{"formula": "(111) Ba1 S2 Se1 surface", "sg": "P-421m, No. 113", "xc": "r2SCAN+rVV10", "specific surface energy [J/m2]": 0.52}
{"formula": "(100) As1 Os1 Se1 surface", "sg": "P21/c, No. 14", "xc": "DFT-r2SCAN", "specific surface energy [J/m2]": 1.24}
{"formula": "(001) O5 Sr2 Ti2 surface", "sg": "P4/mmm, No. 123", "case": "top layer half a layer of Sr, then 2 O", "xc": "DFT-r2SCAN", "specific surface energy [J/m2]": 1.12}
{"formula": "Y5Ir4Ge10", "sg": "P4/mbm", "case": "(110) surface", "xc": "DFT-r2SCAN", "specific surface energy [J/m2]": 1.29}
{"formula": "(101) C5 Nb5 Zr1 surface", "sg": "C2/m, No. 12", "case": "top layer C5 Nb5 Zr1, then C5 Nb5 Zr1", "xc": "DFT-r2SCAN", "specific surface energy [J/m2]": 1.89}
{"formula": "MnPd2", "sg": "Pnma", "case": "(012) surface", "xc": "DFT-r2SCAN", "specific surface energy [J/m2]": 1.70}
{"formula": "(100) O1 Sc3 Sn1 surface", "sg": "P4/mbm, No. 127", "xc": "DFT-r2SCAN", "specific surface energy [J/m2]": 1.29}
{"formula": "MgYPdAu", "sg": "F-43m", "case": "(110) surface, 9.6 Å film", "xc": "DFT-HSE06", "remark": "doubtful: it includes the strain energy of another functional's geometry", "specific surface energy [J/m2]": 0.99}
{"formula": "(001) Nb4 O5 surface", "sg": "P42/nmc, No. 137", "case": "thickness t = 9.6 Å", "xc": "BLYP", "remark": "doubtful: it includes the strain energy of another functional's geometry", "specific surface energy [J/m2]": 1.62}
{"formula": "(100) Ba3 P4 Sn2 surface", "sg": "P21/c, No. 14", "case": "top layer Ba (out of BaSn), then half a layer of P, half a layer of P, Sn, 2 Ba, Sn (out of BaSn) and P", "xc": "r2SCAN+rVV10", "remark": "The ionisation energy lies outside the usual range, so it may be wrong", "specific surface energy [J/m2]": 0.85}
{"formula": "(101) Al1 Li1 Te2 surface", "sg": "I-42d, No. 122", "xc": "DFT-r2SCAN", "specific surface energy [J/m2]": 0.40}
{"formula": "(10-12) N6 Ta5 surface", "sg": "P63/mcm, No. 193", "case": "top layer N, then Ta, N and Ta", "xc": "DFT-r2SCAN", "specific surface energy [J/m2]": 2.11}
{"formula": "(110) Ni1 Rh1 Y3 surface", "sg": "P21/m, No. 11", "case": "thickness t = 13.7 Å", "xc": "PET-OMat-S (machine-learned potential)", "specific surface energy [J/m2]": 1.15}
{"formula": "(001) 6H-perovskite Ba3BiRu2O9 surface", "case": "top layer half a layer of Bi, then O", "xc": "DFT-r2SCAN", "specific surface energy [J/m2]": 0.58}
{"formula": "Ba4Be4Si19", "sg": "I-43m", "case": "(100) surface", "xc": "DFT-r2SCAN", "specific surface energy [J/m2]": 1.16}
{"formula": "(100) As1 Sc1 Sr1 surface", "sg": "P4/nmm, No. 129", "case": "thickness t = 10.6 Å", "xc": "DFT-PBEsol", "specific surface energy [J/m2]": 0.87}
{"formula": "Nb3I7", "sg": "Cmce", "case": "(111) surface", "xc": "r2SCAN+rVV10", "specific surface energy [J/m2]": 0.18}
{"formula": "(3-1-21) Al19 Fe7 Ga5 surface", "sg": "R-3, No. 148", "case": "spin-restricted", "xc": "DFT-r2SCAN", "remark": "perhaps lowered by a distortion", "specific surface energy [J/m2]": 1.54}
{"formula": "Cu2Te", "sg": "C2/m", "case": "(001) surface, ending in Te over Cu", "xc": "r2SCAN+rVV10", "specific surface energy [J/m2]": 0.20}
{"formula": "(111) Fe6 Ir1 Si1 surface", "sg": "P4/mmm, No. 123", "xc": "DFT-r2SCAN", "specific surface energy [J/m2]": 2.44}
{"formula": "(010) Mo1 Ta1 surface", "sg": "C2/m, No. 12", "case": "thickness t = 9.0 Å", "xc": "DFT-PBEsol", "specific surface energy [J/m2]": 2.95}
{"formula": "Ca2Pt2Cd", "sg": "Immm", "case": "(011) surface, ending in half a plane of Cd over Pt", "xc": "DFT-r2SCAN", "specific surface energy [J/m2]": 0.99}
{"formula": "(001) Cd2 Cs2 S1 Te2 surface", "sg": "C2/m, No. 12", "xc": "r2SCAN+rVV10", "specific surface energy [J/m2]": 0.19}
{"formula": "(11-20) Hf9 N18 Zn8 surface", "sg": "P3m1, No. 156", "xc": "DFT-r2SCAN", "specific surface energy [J/m2]": 1.34}